Within r2SCAN+rVV10, Fr₃RbSe₂ (P-4m2, tetragonal) is found to have an ab-plane effective electron mass of 0.29 m₀ and a conduction-band effective mass along c of 0.30 m₀.